## orthorhombic DyNiSn4 (Cmmm)
r²SCAN results
majority-minus-minority spin polarisation of the current: 0.00 %
ωp,min over all directions: 3.00 eV
largest principal value of the plasma frequency tensor: 4.84 eV
ρλ product: 21.9 10⁻¹⁶ Ω m²
ρλ along the best axis: 16.3 10⁻¹⁶ Ω m²
resistivity times electron mean free path along the axis where the product is largest: 34.2 10⁻¹⁶ Ω m²

## cubic Ag7In (Fm-3m)
r²SCAN results
rigidity modulus: 29.9 GPa
tensile modulus: 81.5 GPa
ν: 0.36
mass density: 10.2 g/cm³
inverse volume compressibility: 99.9 GPa
universal anisotropy index (5G_V/GR + KV/KR − 6): 1.4

## tetragonal Mg30MnTiO32 (P4/mmm)
r2SCAN+U shifted to the HSE06 gap results
refractive index in the long-wavelength limit: 1.74
ε∞: 3.03
real part of the complex refractive index at 589 nm: 1.76
zero-frequency electronic birefringence Δn(0): 0.004
optical birefringence at 589 nm: 0.005
direct absorption onset at α = 1 μm⁻¹: 2.90 eV

## trigonal LaAuZnP2 (P3m1)
r²SCAN results
E_above_hull: 36 meV/atom
crystal binding energy relative to isolated atoms: 3.97 eV/atom
mass density: 7.38 g/cm³
formation energy per atom including spin-orbit coupling: -0.860 eV/atom